First-principles data

According to rigid-ion Morse (force field), ordered Ca0.5Sr0.5TiO3 (#123) has a cell volume V (10 atoms) of 117.3 Å³ and a volume per atom of 11.73 Å³.